First-principles data

1. monoclinic PuVBr6 [C2/m, #12]: r2SCAN+U+rVV10 energy above the convex hull 73 meV/atom, electronic DOS g(E_F) 0.31 per eV per atom, unrenormalized Sommerfeld coefficient γ_0 5.92 mJ/(mol K²), mass density 5.28 g/cm^3, SOC-corrected formation energy -1.414 eV/atom
2. hexagonal tricalcium dinitride (Ca3N2) [P6_3/mmc, #194]: r²SCAN lowest optical phonon frequency at Γ (imaginary shown as negative) 86.57 cm-1, average linear thermal expansion coefficient at 300 K 7.405 10⁻⁶/K, in-plane (⊥ c) coefficient of linear thermal expansion at 300 K 6.634 10⁻⁶/K, c-axis coefficient of thermal expansion (CTE) at 300 K 8.946 10⁻⁶/K, average Grüneisen parameter at 300 K 0.853, C_p(300 K) 107.60 J/(mol K) [measured: Ca3N2 (α, Ia-3): heat capacity = 114.6 J/(mol K) (298 K)]
3. TaCo3 [P63/mmc]: r2SCAN, quasi-harmonic to first order, at constant pressure, with the electrons' part, if any heat capacity at constant pressure at 300 K (r2SCAN) 94.8 J/(mol K)
4. monoclinic AgCo4Ni3 [C2/m, #12]: PBEsol+DMFT γ 190.32 mJ/(mol K²)
5. trigonal Ti6NO2 [P-31m, #162]: PBEsol+DMFT γ 17.847 mJ/(mol K²)
6. CaPd4Sb2 [P42/mnm]: r²SCAN energy above the convex hull 27 meV/atom, E_coh 4.03 eV/atom, electronic DOS g(E_F) 0.50 per eV per atom, unrenormalized Sommerfeld coefficient γ_0 8.33 mJ/(mol K²), mass density 8.61 g/cm^3, SOC-corrected formation energy -0.657 eV/atom
7. Ce6N5 [C2/m]: r²SCAN energy above the convex hull 38 meV/atom, E_coh 5.85 eV/atom, electronic DOS g(E_F) 0.97 per eV per atom, unrenormalized Sommerfeld coefficient γ_0 25.1 mJ/(mol K²), mass density 7.64 g/cm^3
8. Y3Mg3IrPtCu [P-6]: r²SCAN energy above the convex hull 0.0 meV/atom, E_coh 4.45 eV/atom, electronic DOS g(E_F) 0.76 per eV per atom, unrenormalized Sommerfeld coefficient γ_0 16.20 mJ/(mol K²), mass density 6.98 g/cm^3, SOC-corrected formation energy -0.637 eV/atom
9. a-Ge–Sb–Te (5 at.% Ge, 26 at.% Sb and 69 at.% Te): r2SCAN+rVV10 (remark: a learned potential made the glass) phonon entropy at 300 K 6.10 k_B per atom, vibrational zero-point energy 16.8 meV/atom
10. tetragonal MnWB [P4/mbm, #127]: PBEsol+DMFT γ 12.009 mJ/(mol K²)
11. hexagonal LaPdSn [P-62m, #189]: r²SCAN energy above the convex hull 0.0 meV/atom, E_coh 4.75 eV/atom, electronic DOS g(E_F) 0.24 per eV per atom, unrenormalized Sommerfeld coefficient γ_0 1.74 mJ/(mol K²), mass density 8.38 g/cm^3, SOC-corrected formation energy -0.984 eV/atom
12. monoclinic Zr2VCN [C2, #5]: PBEsol+DMFT γ 5.935 mJ/(mol K²)